According to r²SCAN+U, NaMn2O4 (P2/m) has a unit cell volume of 85.61 Å³, a number of atoms in the cell of 7 and a volume per atom of 12.23 Å³.

According to GFN1-xTB (tight binding), monoclinic AlGa₃In₂NP₅ (#8) has a unit cell volume (Z = 2) of 519.4 Å³ and a volume per atom of 21.64 Å³.

At the rev-vdW-DF2 level, monoclinic GaAl₅Se₆ (#8) shows a unit cell volume of 601.0 Å³, a number of formula units Z of 2 and a volume per atom of 25.04 Å³.

According to MACE-MPA-0 (machine-learned potential), hexagonal InNaAsH (#186) has a volume of the conventional unit cell (8 atoms) of 176.2 Å³.

According to r²SCAN+U, monoclinic AlMnLi₂O₄ (#14) has a cell volume of 313.3 Å³, a number of atoms in the cell of 32 and a volume per atom of 9.790 Å³.

At the MACE-MPA-0 (machine-learned potential) level, orthorhombic NbRb₂Cl₃F (#71) shows a unit cell volume (Z = 2) of 381.1 Å³.

At the r²SCAN level, hexagonal Sc₂GeN (#194) shows a volume of the unit cell (8 atoms) of 122.7 Å³.

According to r²SCAN, monoclinic Ni₄Ti₃Zr₂ (#14) has a unit cell volume of 276.8 Å³, a number of formula units Z of 2 and a volume per atom of 15.38 Å³.

According to SevenNet-0 (machine-learned potential), cubic Zn₄FeHf (#216) has a conventional cell volume (Z = 4) of 367.0 Å³.

According to PET-MAD-S 1.6 (machine-learned potential), Zn3SSe2 (Imm2) has a unit-cell volume of 259.7 Å³ and a number of atoms in the cell of 12.

According to HSEsol, normal spinel SnMg₂O₄ has a unit cell volume of 615.4 Å³ and a number of atoms in the cell of 56.

At the r²SCAN+rVV10 level, monoclinic ordered PbSnTe₁.₅Se₀.₅ (#8) shows a conventional cell volume (32 atoms) of 1019 Å³.

According to GGA-PBEsol, Hf3TiO8 (I-42m) has a cell volume V (24 atoms) of 255.7 Å³.

According to r²SCAN, PaIn (P-6m2) has a unit cell volume (2 atoms) of 49.32 Å³.

At the GGA-PBEsol level, L12 FePt3 (Pm-3m) (remark: not the ground state) shows a unit cell volume of 57.35 Å³ and a number of atoms in the cell of 4.

According to r²SCAN+rVV10, triclinic ordered Tl₄Al₂SiTe₁.₅Se₅.₅ (#1) has a unit cell volume of 785.1 Å³, a number of atoms in the cell of 28 and a volume per atom of 28.04 Å³.